First-principles data

Mn4Cu3HoO12 (space group Im-3); r²SCAN+U; unscreened plasma energy of the conduction electrons 2.06 eV; solar absorptivity of the opaque material 75 %; visible light transmittance of a 10 nm film 67 %; mean imaginary part of the interband dielectric function from 800 to 2500 nm 1.9
Rh5Sc3Si2 (space group P4/mbm); DFT (r2SCAN); unscreened plasma energy of the conduction electrons 3.86 eV; minimum Drude plasma frequency over polarization directions 1.11 eV; lowest-energy plasmon 12.91 eV; solar absorptivity of the opaque material 44 %; visible light transmittance of a 10 nm film 33 %; hyperbolic window width 0.00 eV
Al2Ru2SrB (space group P4/mmm); DFT (r2SCAN); unscreened plasma energy of the conduction electrons 3.85 eV; minimum Drude plasma frequency over polarization directions 3.72 eV; lowest-energy plasmon 15.31 eV; solar absorptivity of the opaque material 55 %; visible light transmittance of a 10 nm film 42 %; hyperbolic window width 0.00 eV
AgRuLa2 (space group P4/mmm); DFT (r2SCAN); unscreened plasma energy of the conduction electrons 4.18 eV; minimum Drude plasma frequency over polarization directions 3.46 eV; lowest-energy plasmon 10.99 eV; solar absorptivity of the opaque material 42 %; visible light transmittance of a 10 nm film 19 %; hyperbolic window width 0.00 eV
GaY2As (space group Cmcm); DFT (r2SCAN); unscreened plasma energy of the conduction electrons 2.75 eV; minimum Drude plasma frequency over polarization directions 1.18 eV; lowest-energy plasmon 15.05 eV; solar absorptivity of the opaque material 59 %; visible light transmittance of a 10 nm film 34 %; hyperbolic window width 0.18 eV
ZnRhNb2 (space group P4/mmm); DFT (r2SCAN); unscreened plasma energy of the conduction electrons 5.90 eV; minimum Drude plasma frequency over polarization directions 5.56 eV; lowest-energy plasmon 14.40 eV; −ε_1/ε_2 at 633 nm 0.71; solar absorptivity of the opaque material 32 %; visible light transmittance of a 10 nm film 24 %
Ba3Cu2Sb4 (space group C2/m); r²SCAN+rVV10; unscreened plasma energy of the conduction electrons 2.25 eV; minimum Drude plasma frequency over polarization directions 1.16 eV; lowest-energy plasmon 11.33 eV; solar absorptivity of the opaque material 64 %; visible light transmittance of a 10 nm film 40 %; hyperbolic window width 0.07 eV
Hf2Nb2Au (space group I4/mmm); DFT (r2SCAN); unscreened plasma energy of the conduction electrons 4.67 eV; minimum Drude plasma frequency over polarization directions 3.71 eV; lowest-energy plasmon 12.87 eV; solar absorptivity of the opaque material 38 %; visible light transmittance of a 10 nm film 19 %; hyperbolic window width 0.00 eV
Ga2InPd2 (space group P-3m1); DFT (r2SCAN); unscreened plasma energy of the conduction electrons 5.67 eV; minimum Drude plasma frequency over polarization directions 5.19 eV; lowest-energy plasmon 12.95 eV; solar absorptivity of the opaque material 40 %; visible light transmittance of a 10 nm film 19 %; hyperbolic window width 0.00 eV
PbPdCa (space group Pnma); DFT (r2SCAN); unscreened plasma energy of the conduction electrons 3.78 eV; minimum Drude plasma frequency over polarization directions 3.45 eV; lowest-energy plasmon 11.01 eV; −ε_1/ε_2 at 633 nm 0.17; solar absorptivity of the opaque material 42 %; visible light transmittance of a 10 nm film 34 %
AlY2LaN (space group P4/mmm); DFT (r2SCAN); unscreened plasma energy of the conduction electrons 3.11 eV; minimum Drude plasma frequency over polarization directions 2.99 eV; lowest-energy plasmon 12.15 eV; interband absorption onset energy 0.34 eV; −ε_1/ε_2 at 633 nm 0.12; solar absorptivity of the opaque material 49 %
Pd21La2Si6 (space group Fm-3m); DFT (r2SCAN); unscreened plasma energy of the conduction electrons 2.75 eV; lowest-energy plasmon 21.82 eV; −ε_1/ε_2 at 633 nm 0.13; solar absorptivity of the opaque material 44 %; visible light transmittance of a 10 nm film 26 %; mean imaginary part of the interband dielectric function from 800 to 2500 nm 34
ZrHfMg (space group I4mm); DFT (r2SCAN); unscreened plasma energy of the conduction electrons 3.19 eV; minimum Drude plasma frequency over polarization directions 2.52 eV; lowest-energy plasmon 13.63 eV; −ε_1/ε_2 at 633 nm 0.03; solar absorptivity of the opaque material 41 %; visible light transmittance of a 10 nm film 20 %
GaInCu4 (space group F-43m); DFT (r2SCAN); unscreened plasma energy of the conduction electrons 6.53 eV; lowest-energy plasmon 13.86 eV; −ε_1/ε_2 at 633 nm 0.91; solar absorptivity of the opaque material 25 %; visible light transmittance of a 10 nm film 22 %; mean imaginary part of the interband dielectric function from 800 to 2500 nm 60
Ti6O (space group Cmmm); DFT (r2SCAN); unscreened plasma energy of the conduction electrons 3.13 eV; minimum Drude plasma frequency over polarization directions 1.86 eV; lowest-energy plasmon 14.67 eV; solar absorptivity of the opaque material 41 %; visible light transmittance of a 10 nm film 16 %; hyperbolic window width 0.00 eV
Sn2Rh2Mg3 (space group R-3m); DFT (r2SCAN); unscreened plasma energy of the conduction electrons 5.47 eV; minimum Drude plasma frequency over polarization directions 2.05 eV; lowest-energy plasmon 14.39 eV; solar absorptivity of the opaque material 41 %; visible light transmittance of a 10 nm film 27 %; hyperbolic window width 0.54 eV